{"compound": "RhPt4Al5", "space_group": "P4/mmm", "method": "PET-OMat-S (machine-learned potential)", "cell volume [Å³]": 145.1, "number of formula units Z": 1}
{"compound": "Y4Ir3Ge", "space_group": "Pmm2", "method": "r2SCAN", "cell volume [Å³]": 175.0, "number of formula units Z": 1}
{"compound": "BaRuSb", "space_group": "P4/nmm", "method": "r²SCAN+D3(BJ)", "cell volume [Å³]": 164.3, "number of formula units Z": 2}
{"compound": "Cs2MgFeH6", "space_group": "P-3m1", "method": "SG4", "cell volume (Z = 1) [Å³]": 159.6}
{"compound": "CuAlSi2P4", "space_group": "I-4", "method": "r2SCAN", "cell volume (16 atoms) [Å³]": 295.4}
{"compound": "ZrSiN2F2", "space_group": "Fdd2", "method": "SevenNet-l3i5 (machine-learned potential)", "cell volume (48 atoms) [Å³]": 592.6}
{"compound": "SrNiF6", "space_group": "R-3m", "method": "PBEsol", "cell volume (hexagonal axes, 24 atoms) [Å³]": 290.0}
{"compound": "AuMgBi", "space_group": "P3m1", "method": "PBEsol", "cell volume (Z = 1) [Å³]": 69.66}
{"compound": "Al4NPAs2", "space_group": "Pmm2", "method": "r2SCAN", "cell volume [Å³]": 147.7, "number of atoms in the cell": 8}
{"compound": "WSSe", "space_group": "P-6m2", "method": "LDA", "cell volume [Å³]": 110.1, "number of formula units Z": 2, "volume per atom [Å³]": 18.35}
{"compound": "Cd5ZnSeS3Te2", "space_group": "Cm", "method": "CAM-B3LYP", "cell volume [Å³]": 677.6, "number of formula units Z": 2}
{"compound": "Gd2OsGe", "space_group": "Amm2", "method": "r2SCAN", "cell volume [Å³]": 183.0, "number of atoms in the cell": 8}
{"compound": "AlP", "space_group": "P-6m2", "method": "PET-OMAD-S (machine-learned potential)", "cell volume (Z = 1) [Å³]": 33.04}
{"compound": "Na2PdP2", "space_group": "P21/c", "method": "r²SCAN+rVV10", "cell volume [Å³]": 177.9, "number of atoms in the cell": 10}
{"compound": "IrZn", "space_group": "P-6m2", "method": "r2SCAN", "cell volume (Z = 1) [Å³]": 27.66, "volume per atom [Å³]": 13.83}
{"compound": "K2TiOF4", "space_group": "P4/mmm", "method": "r2SCAN", "cell volume (8 atoms) [Å³]": 132.9, "volume per atom [Å³]": 16.61}